With r²SCAN, we obtain for paramontroseite VO2 a density of states within about 0.4 eV of the Fermi level of 0.415 states/eV per atom, a spin polarisation near the Fermi level of 99.93 % and a largest spin moment on one atom of 0.920 μB.
With AM05, we obtain for Zr4Ti2O3 (C2/m) a density of states within about 0.4 eV of the Fermi level of 0.442 states/eV per atom and an energy of mixing from Ti2O and Zr2O in the P-3m1 structure of 57.58 meV/atom.
Calculations on a neutral barium vacancy defect (VBa) in BaZrP2 (R-3m) (simulation box of 28 atoms) with r²SCAN yield a density of states within about 0.4 eV of the Fermi level of 0.335 states/eV per atom.
Calculations on a neutral aluminum vacancy defect (VAl) in Ti7Al (Fm-3m) (simulation box of 32 atoms) with LDA yield a density of states within about 0.4 eV of the Fermi level of 1.494 states/eV per atom.